First-principles data

Compound & Space group & Case & Theory & Remark & Result \\
\hline
triclinic Co(O2)F4 & P-1 & - & r²SCAN+U+rVV10 & - & density 3.22 g/cm³ \\
tetragonal LaB2C2 & P4/mbm & - & DFT (r2SCAN) & metallic, and in good metals electrons carry most of the heat & electronic thermal conductivity by Wiedemann Franz at 300 K 51 W/(m K); bulk over shear modulus 1.41; longitudinal sound speed 7.91 km/s; transverse sound speed 4.77 km/s; mean sound speed 5.28 km/s; Debye temperature 694 K; minimum lattice thermal conductivity 1.9 W/(m K) \\
ullmannite-type IrBiSe & - & - & PET-MAD-S 1.6 (machine-learned potential) & - & mean lattice thermal conductivity at 300 K 14.03 W/(m K); mean lattice thermal conductivity at 300 K with a single isotope of each element 14.12 W/(m K) \\
monoclinic Ag2HgSnSTe3 & Cm & - & SG4 & - & energy of formation -0.1 eV per atom \\
MnZn2 & I4/mmm & - & DFT (r2SCAN) & - & interband ε2 (0.5 eV) 19; interband ε2 (0.75 eV) 17; interband ε2 (1 eV) 15; interband ε2 (1.25 eV) 13; interband ε2 (1.5 eV) 15; interband ε2 (2 eV) 17 \\
TmAgSi & P-62m & electrons & r²SCAN + SOC & The undoped crystal's own electrons and holes change the coefficient by 10 μV/K or more up to 10²⁰ per cm³ at 300 K, up to 10²¹ at 600 K and up to 10²¹ at 900 K, and the second set's often at heavier doping and lower temperature too. Those values hang on the overlap, and on giving electrons and holes the same relaxation time. r2SCAN can close a real gap. In the DFT code and without spin-orbit coupling, HSE06 gives these bands no gap & Seebeck coefficient at 900 K (doping 1e+18 per cm³) -7 μV/K; Seebeck coefficient at 900 K (doping 1e+19 per cm³) -7 μV/K; Seebeck coefficient at 900 K (doping 1e+20 per cm³) -12 μV/K; Seebeck coefficient at 900 K (doping 1e+21 per cm³) -34 μV/K \\
C12H22O4 & P-1 & - & r²SCAN+rVV10 & - & electrons per atom (filled shells, C 2p) 2.8; band centre from the valence band top (filled shells, C 2p) -4.60 eV; electrons per atom (filled shells, H 1s) 0.7; band centre from the valence band top (filled shells, H 1s) -4.53 eV; electrons per atom (filled shells, O 2p) 4.4; band centre from the valence band top (filled shells, O 2p) -3.29 eV \\
orthorhombic TiIrGe & Pnma & - & DFT (r2SCAN) & - & electrons per atom (filled shells, Ge 4p) 3.1; band centre from the Fermi level (filled shells, Ge 4p) -4.37 eV \\